Computed values

Q: What does r²SCAN+rVV10 give for a D022 NbGa3(101)/cubic Ca3SnO(100) junction (remark: this method failed a lab check: work of separation)?
A: The ideal work of separation is 1.62 J/m2.

Q: What does r²SCAN+rVV10 give for Sr2TiO4(001) (K2NiF4 type) with a W(110) overlayer (remark: the interface didn't stay intact; this method failed a lab check: a work of adhesion's change between two substrates)?
A: The ideal work of separation is 1.44 J/m2, the work of adhesion Wad (at most 2γ_metal) is 1.44 J/m2 and the contact angle is 129 deg.

Q: What does r²SCAN+rVV10 give for P-4m2 AlInAs2(100) [zincblende (110)] on P63/mmc WSe2(0001), fit 2?
A: The ideal work of separation is 0.266 J/m2, the smallest cross-interface atomic separation is 3.46 Å and the interfacial dipole is 0.0722 eV.

Task: estimate the r²SCAN+rVV10 result for a tetragonal SrAu2O4(100)/hexagonal GaN(10-10) junction.
Answer: ideal work of separation 2.18 J/m2, smallest cross-interface atomic separation 1.49 Å and interfacial dipole 0.52 eV

Task: estimate the r²SCAN+rVV10 result for an orthorhombic BaPd(010)/cubic HfW2(110) junction.
Answer: ideal work of separation 2.10 J/m2, smallest cross-interface atomic separation 2.67 Å and ΔΦ (BaPd relative to HfW2) -2.10 eV

Q: What does r²SCAN+rVV10 give for a cubic AuZn(111)/rhombohedral TlSbTe2(0001) junction (remark: this method failed a lab check: work of separation)?
A: The ideal work of separation is 0.673 J/m2.

Task: estimate the r²SCAN+rVV10 result for a trigonal CaO2H2(0001)/hexagonal GaS(0001) junction.
Answer: ideal work of separation 0.245 J/m2, smallest cross-interface atomic separation 2.88 Å and interfacial dipole -0.213 eV

Q: What does r²SCAN+rVV10 give for a hexagonal BeO(11-20)/tetragonal MnF2(100) junction?
A: The ideal work of separation is 1.16 J/m2, the smallest cross-interface atomic separation is 1.61 Å and the interfacial dipole is -0.294 eV.

Q: What does r²SCAN+rVV10 give for a NaTl-type LiGa(110)/cubic BP(110) junction (remark: this method failed a lab check: work of separation)?
A: The ideal work of separation is 1.77 J/m2.

Q: What does r²SCAN+rVV10 give for a c-BN(110)/cubic Sc2O3(110) junction?
A: The ideal work of separation is 1.88 J/m2, the smallest cross-interface atomic separation is 1.49 Å and the interfacial dipole is 2.69 eV.

Task: estimate the r²SCAN+rVV10 result for Fddd TiGe2(111) on P63mc ZnS(10-10) (remark: this method failed a lab check: work of separation).
Answer: ideal work of separation 0.660 J/m2

Task: estimate the r²SCAN+rVV10 result for ZrSiO4(100) (zircon type) with a Pt(111) overlayer (remark: this method failed a lab check: a work of adhesion's change between two substrates).
Answer: ideal work of separation 0.91 J/m2, work of adhesion Wad (at most 2γ_metal) 0.91 J/m2 and contact angle 125 deg

Task: estimate the r²SCAN+rVV10 result for a monoclinic ZnSiO3(010)/hexagonal MoTe2(0001) junction, lattice match 2.
Answer: ideal work of separation 0.308 J/m2, smallest cross-interface atomic separation 2.89 Å and interfacial dipole 0.435 eV

Task: estimate the r²SCAN+rVV10 result for a tetragonal LaOBr(001)/cubic BaSnO3(100) junction, lattice match 2.
Answer: ideal work of separation 0.305 J/m2, smallest cross-interface atomic separation 3.01 Å and interfacial dipole -0.261 eV

Task: estimate the r²SCAN+rVV10 result for a trigonal PtS2(0001)/orthorhombic Ag2GeS3(110) junction, lattice match 2.
Answer: ideal work of separation 0.270 J/m2, smallest cross-interface atomic separation 3.34 Å and interfacial dipole 0.199 eV

Q: What does r²SCAN+rVV10 give for P63/mmc Zr(10-11) on F-43m AlSb(110) (remark: this method failed a lab check: work of separation)?
A: The ideal work of separation is 2.20 J/m2.

Task: estimate the r²SCAN+rVV10 result for a tetragonal BaTe2(112)/trigonal AgScSe2(10-10) junction.
Answer: ideal work of separation 0.90 J/m2, smallest cross-interface atomic separation 2.84 Å and interfacial dipole -1.74 eV

Q: What does r²SCAN+rVV10 give for a chalcopyrite AgInTe2(110)/chalcopyrite CuInTe2(110) junction?
A: The ideal work of separation is 0.84 J/m2, the smallest cross-interface atomic separation is 2.57 Å and the interfacial dipole is 0.06 eV.

Q: What does r²SCAN+rVV10 give for a cubic Ca3BiN(100)/rock-salt MgO(100) junction?
A: The ideal work of separation is 0.616 J/m2, the smallest cross-interface atomic separation is 2.12 Å and the interfacial dipole is 0.280 eV.

Q: What does r²SCAN+rVV10 give for an A15 Nb3Au(110)/hexagonal TaB2(10-11) junction?
A: The ideal work of separation is 4.11 J/m2, the smallest cross-interface atomic separation is 2.29 Å and the ΔΦ (Nb3Au relative to TaB2) is -0.449 eV.

Q: What does r²SCAN+rVV10 give for P63/mmc Ti3Al(0001) on Fm-3m PaAs(100)?
A: The ideal work of separation is 2.89 J/m2, the smallest cross-interface atomic separation is 2.49 Å and the ΔΦ (Ti3Al relative to PaAs) is 1.09 eV.

Task: estimate the r²SCAN+rVV10 result for a rhombohedral CaCN2(11-20)/trigonal CaMg2N2(0001) junction.
Answer: ideal work of separation 0.981 J/m2, smallest cross-interface atomic separation 2.22 Å and interfacial dipole -0.230 eV

Task: estimate the r²SCAN+rVV10 result for a trigonal Ni2In3(01-11)/cubic SrHg(110) junction.
Answer: ideal work of separation 1.57 J/m2, smallest cross-interface atomic separation 2.70 Å and ΔΦ (Ni2In3 relative to SrHg) 1.34 eV

Q: What does r²SCAN+rVV10 give for a fcc Cu(111)/cubic GaP(111)B junction (remark: this method failed a lab check: work of separation)?
A: The ideal work of separation is 2.18 J/m2.